First-principles data

PtRuO4 (#65) by DFT-r2SCAN → net magnetic moment 0.00 μB per formula unit